Computed values

Nb$_{3}$C$_{2}$P in P6$_{3}$/mmc; r2SCAN meta-GGA; width of hyperbolic range: 0.00 eV; mean interband ε2 from 800 to 2500 nm: 53
Y$_{8}$NiSn$_{2}$ in C2/m; r2SCAN meta-GGA; width of hyperbolic range: 0.00 eV; mean interband ε2 from 800 to 2500 nm: 34
Sc$_{4}$IrPd$_{2}$Zn in R-3m; r2SCAN meta-GGA; width of hyperbolic range: 0.00 eV; mean interband ε2 from 800 to 2500 nm: 31
Y$_{6}$InAl$_{2}$ in Immm; r2SCAN meta-GGA; width of hyperbolic range: 0.00 eV; mean interband ε2 from 800 to 2500 nm: 37
Hf$_{4}$SiC$_{2}$P in P-6m2; r2SCAN meta-GGA; width of hyperbolic range: 0.06 eV; mean interband ε2 from 800 to 2500 nm: 26
Ca$_{2}$AgAu in Pmc2$_{1}$; r2SCAN meta-GGA; width of hyperbolic range: 0.00 eV; mean interband ε2 from 800 to 2500 nm: 34
HfFeCo in Imma; r2SCAN meta-GGA; width of hyperbolic range: 0.00 eV; mean interband ε2 from 800 to 2500 nm: 38
AgSn2Bi in R-3m; r2SCAN+rVV10; width of hyperbolic range: 0.00 eV; mean interband ε2 from 800 to 2500 nm: 41
BaNiCuGa in R3m; r2SCAN meta-GGA; width of hyperbolic range: 0.00 eV; mean interband ε2 from 800 to 2500 nm: 17
TiTaNbRh in P4mm; r2SCAN meta-GGA; width of hyperbolic range: 0.00 eV; mean interband ε2 from 800 to 2500 nm: 60
La$_{6}$PtS$_{5}$ in C2/m; r2SCAN+rVV10; width of hyperbolic range: 0.00 eV; mean interband ε2 from 800 to 2500 nm: 32